{"compound": "orthorhombic K3NbAs2", "space_group": "Ibam", "method": "DFT-r2SCAN", "unit cell volume (24 atoms) [Å³]": 761.8}
{"compound": "tetragonal SrMgAu2", "space_group": "P4/mmm", "method": "AM05", "unit cell volume [Å³]": 89.11, "number of formula units Z": 1, "volume per atom [Å³]": 22.28}
{"compound": "orthorhombic IrSn", "space_group": "Cmcm", "method": "MACE-MPA-0 (machine-learned potential)", "unit cell volume (Z = 4) [Å³]": 159.6}
{"compound": "tetragonal CuCd2GaTe4", "space_group": "I-4", "method": "DFT-r2SCAN", "unit cell volume [Å³]": 496.6, "number of atoms in the cell": 16}
{"compound": "orthorhombic Ba2CuMoO6", "space_group": "Cmc2_1", "method": "r²SCAN+U", "unit cell volume [Å³]": 1090, "number of formula units Z": 8}
{"compound": "AlGe", "space_group": "Pmma", "method": "DFT-r2SCAN", "unit cell volume (16 atoms) [Å³]": 316.0}
{"compound": "tetragonal TiW2Re4", "space_group": "I4mm", "method": "DFT-r2SCAN", "unit cell volume (Z = 2) [Å³]": 213.5, "volume per atom [Å³]": 15.25}
{"compound": "trigonal K3SrNi2F9", "space_group": "P-3m1", "method": "r²SCAN+U", "unit cell volume (15 atoms) [Å³]": 228.9, "volume per atom [Å³]": 15.26}
{"compound": "triclinic Mn8Si", "space_group": "P1", "method": "DFT-r2SCAN", "unit cell volume [Å³]": 121.3, "number of atoms in the cell": 9}
{"compound": "tetragonal Ni4GaAl3", "space_group": "P4/mmm", "method": "DFT-r2SCAN", "unit cell volume [Å³]": 94.24, "number of formula units Z": 1}
{"compound": "tetragonal PrRh2Si2", "space_group": "I4/mmm", "method": "DFT-PBE", "unit cell volume (Z = 2) [Å³]": 173.6}
{"compound": "cubic YPo", "space_group": "Fm-3m", "method": "r²SCAN-L", "unit cell volume (8 atoms) [Å³]": 253.9, "volume per atom [Å³]": 31.74}
{"compound": "tetragonal LaPt2Mg2", "space_group": "P4/mmm", "method": "DFT-PBEsol", "unit cell volume [Å³]": 104.1, "number of formula units Z": 1, "volume per atom [Å³]": 20.82}
{"compound": "rhombohedral Ga3N2P", "space_group": "R3", "method": "DFT-PBEsol", "unit cell volume (hexagonal axes, 36 atoms) [Å³]": 503.6}
{"compound": "InAl5N6", "space_group": "R3", "method": "PET-OMAD-S (machine-learned potential)", "unit cell volume (hexagonal axes) [Å³]": 403.4, "number of atoms in the cell": 36}
{"compound": "trigonal Cs3Cl2Br", "space_group": "P-3m1", "method": "DFT-PBEsol", "unit cell volume [Å³]": 255.8, "number of atoms in the cell": 6}
{"compound": "InB5N3As3", "space_group": "Cm", "method": "PET-OMAD-S (machine-learned potential)", "unit cell volume (Z = 2) [Å³]": 291.1}
{"compound": "orthorhombic BaMgPd2In4", "space_group": "Amm2", "method": "DFT-r2SCAN", "unit cell volume [Å³]": 377.6, "number of atoms in the cell": 16}
{"compound": "triclinic Co3(P2O7)2", "space_group": "P-1", "method": "r²SCAN+U", "unit cell volume [Å³]": 262.9, "number of formula units Z": 1}
{"compound": "CsNa2Sb", "space_group": "R3m", "method": "SevenNet-0 (machine-learned potential)", "unit cell volume (hexagonal axes, Z = 3) [Å³]": 522.7}
{"compound": "hexagonal silica (SiO2)", "space_group": "P6_322", "method": "PET-OMat-S (machine-learned potential)", "unit cell volume [Å³]": 194.1, "number of atoms in the cell": 12}
{"compound": "Zr3Ir3GaSi2", "space_group": "P-62m", "method": "DFT-PBEsol", "unit cell volume (9 atoms) [Å³]": 143.9}
{"compound": "tetragonal Hf2ZrAl", "space_group": "I4/mmm", "method": "DFT-r2SCAN", "unit cell volume [Å³]": 165.4, "number of atoms in the cell": 8, "volume per atom [Å³]": 20.68}
{"compound": "monoclinic Au2ZnSnSTe3", "space_group": "Cm", "method": "optB88-vdW", "unit cell volume (16 atoms) [Å³]": 489.2}